First-principles data

MnPS<sub>3</sub> (space group No. 12), (001) facet, 3 S termination above P by r2SCAN+rVV10 → S surface-atom displacement along the outward normal, referenced to the slab center 0.01 Å
Au<sub>2</sub>InGa<sub>2</sub> (space group No. 194), (0001) facet, Ga termination above Au by DFT (r2SCAN) → Ga surface-atom displacement along the outward normal, referenced to the slab center -0.27 Å
YScTe3 (space group P21/m), (10-2) surface, ending in Te over Te and Sc by r2SCAN+rVV10 → Te surface-atom displacement along the outward normal, referenced to the slab center 0.02 Å
YScIr<sub>2</sub> (space group No. 123), (100) facet, half a plane of Ir termination above YSc by DFT (r2SCAN) → Ir surface-atom displacement along the outward normal, referenced to the slab center -0.36 Å
LaFeGe<sub>3</sub> (space group No. 107), (100) facet, LaFeGe<sub>3</sub> termination above LaFeGe<sub>3</sub> by DFT (r2SCAN) → Ge surface-atom displacement along the outward normal, referenced to the slab center 0.04 Å, Fe surface-atom displacement along the outward normal, referenced to the slab center -0.07 Å, La surface-atom displacement along the outward normal, referenced to the slab center -0.16 Å
ZrSeS<sub>2</sub> (space group No. 11), (001) facet, 2 S termination above Zr by r2SCAN+rVV10 → S surface-atom displacement along the outward normal, referenced to the slab center 0.01 Å
Sr<sub>2</sub>Mn<sub>2</sub>SnO<sub>8</sub> (space group No. 12), (31-1) facet, 2 O termination above Mn by r2SCAN+U → O surface-atom displacement along the outward normal, referenced to the slab center -0.08 Å
SrTi<sub>2</sub>O<sub>5</sub> (space group No. 63), (100) facet, SrTi<sub>2</sub>O<sub>5</sub> termination above SrTi<sub>2</sub>O<sub>5</sub> by DFT (r2SCAN) → Sr surface-atom displacement along the outward normal, referenced to the slab center 0.06 Å, Ti surface-atom displacement along the outward normal, referenced to the slab center -0.17 Å
beta-WB (space group Cmcm), (001) surface, ending in WB over WB by DFT (r2SCAN) → W surface-atom displacement along the outward normal, referenced to the slab center -0.14 Å, B surface-atom displacement along the outward normal, referenced to the slab center -0.01 Å
TaRhP (space group No. 62), (100) facet, Ta termination above Rh by DFT (r2SCAN) → Ta surface-atom displacement along the outward normal, referenced to the slab center -0.49 Å
TiP<sub>2</sub>S<sub>6</sub> (space group No. 43), (100) facet, half a plane of S termination above S, P, half a plane of S and Ti by DFT (r2SCAN) → S surface-atom displacement along the outward normal, referenced to the slab center 0.34 Å
YAgW<sub>2</sub>O<sub>8</sub> (space group No. 12), (110) facet, O termination above O and YAgO<sub>2</sub> by DFT (r2SCAN) → O surface-atom displacement along the outward normal, referenced to the slab center -0.08 Å
1:2 ordered perovskite Ba<sub>3</sub>MgNb<sub>2</sub>O<sub>9</sub>, (0001) facet, half a plane of Mg termination above BaO<sub>3</sub> by DFT (r2SCAN) → Mg surface-atom displacement along the outward normal, referenced to the slab center -0.53 Å
TlCuHfSe3 (space group Cmcm), (010) surface, ending in half a plane of Tl over 2 Se by DFT (r2SCAN) → Tl surface-atom displacement along the outward normal, referenced to the slab center -0.44 Å
C<sub>16</sub>H<sub>14</sub>FeN<sub>6</sub>S<sub>4</sub> (space group No. 2), (10-1) facet, S termination above S (out of CS), C (out of CS), H, C and H<sub>3</sub>N by r2SCAN+rVV10 → S surface-atom displacement along the outward normal, referenced to the slab center -0.58 Å
CoSnF<sub>6</sub> (space group No. 148), (0001) facet, half a plane of Co termination above 3 F by r2SCAN+U → Co surface-atom displacement along the outward normal, referenced to the slab center -2.29 Å
Fe<sub>5</sub>Ni<sub>3</sub> (space group No. 65), (110) facet, half a plane of FeNi termination above Fe by DFT (r2SCAN) → Ni surface-atom displacement along the outward normal, referenced to the slab center -0.28 Å, Fe surface-atom displacement along the outward normal, referenced to the slab center -0.12 Å
Nb<sub>4</sub>Co<sub>4</sub>Si<sub>7</sub> (space group No. 139), (100) facet, 2 Si termination above Si by DFT (r2SCAN) → Si surface-atom displacement along the outward normal, referenced to the slab center 0.01 Å
YRh<sub>3</sub>B<sub>2</sub> (space group No. 191), (11-21) facet, half a plane of Rh termination above YRh<sub>2</sub>B<sub>2</sub> by DFT (r2SCAN) → Rh surface-atom displacement along the outward normal, referenced to the slab center -0.34 Å
LaYPd<sub>2</sub>As<sub>2</sub> (space group No. 164), (10-10) facet, PdAs termination above LaY by DFT (r2SCAN) → Pd surface-atom displacement along the outward normal, referenced to the slab center -0.20 Å, As surface-atom displacement along the outward normal, referenced to the slab center -0.08 Å
SrCu2Ga (space group R-3m), (0001) surface, ending in half a plane of Sr over Cu by DFT (r2SCAN) → Sr surface-atom displacement along the outward normal, referenced to the slab center -0.29 Å
Bi2RuO6 (space group C2/m), (001) surface, ending in Bi over O by DFT (r2SCAN) → Bi surface-atom displacement along the outward normal, referenced to the slab center -0.21 Å
YCr<sub>2</sub>Si<sub>2</sub> (space group No. 139), (103) facet, Cr termination above Si by DFT (r2SCAN) → Cr surface-atom displacement along the outward normal, referenced to the slab center -0.11 Å
CuIn<sub>2</sub>AsTe<sub>2</sub> (space group No. 119), (001) facet, half a plane of Cu termination above Te by r2SCAN+rVV10 → Cu surface-atom displacement along the outward normal, referenced to the slab center -1.32 Å
V<sub>2</sub>C (space group No. 62), (001) facet, V termination above half a plane of V and C by DFT (r2SCAN) → V surface-atom displacement along the outward normal, referenced to the slab center -0.16 Å
Ba<sub>8</sub>Al<sub>10</sub>O<sub>5</sub>(BO<sub>3</sub>)<sub>12</sub> (space group No. 2), (001) facet, 2 Ba termination above O<sub>6</sub>B by DFT (r2SCAN) → Ba surface-atom displacement along the outward normal, referenced to the slab center -0.28 Å
PbTaS<sub>2</sub> (space group No. 194), (10-11) facet, half a plane of Pb termination above S by DFT (r2SCAN) → Pb surface-atom displacement along the outward normal, referenced to the slab center -0.03 Å
NbRhSi (space group No. 62), (001) facet, Nb termination above Si by DFT (r2SCAN) → Nb surface-atom displacement along the outward normal, referenced to the slab center -0.22 Å
pyrophyllite dehydroxylate (Al<sub>2</sub>Si<sub>4</sub>O<sub>11</sub>), (001) facet, 2 O termination above O by r2SCAN+rVV10 → O surface-atom displacement along the outward normal, referenced to the slab center 0.01 Å
LiCrP<sub>2</sub>O<sub>7</sub> (space group No. 4), (100) facet, O termination above O by r2SCAN+U → O surface-atom displacement along the outward normal, referenced to the slab center 0.09 Å
C<sub>4</sub>H<sub>3</sub>KN<sub>2</sub>O<sub>4</sub> (space group No. 15), (001) facet, O termination above K by r2SCAN+rVV10 → O surface-atom displacement along the outward normal, referenced to the slab center -0.02 Å
1T-SiTe<sub>2</sub>, (0001) facet, Te termination above Si by r2SCAN+rVV10 → Te surface-atom displacement along the outward normal, referenced to the slab center 0.04 Å